Computed values

PET-OMat-S (machine-learned potential) gives Ti$_{2}$Rh (No. 139) a cell volume V (Z = 2) of 92.66 Å³.
rev-vdW-DF2 predicts that ZrSnSe$_{4}$ (No. 44) has a cell volume V (Z = 2) of 313.9 Å³.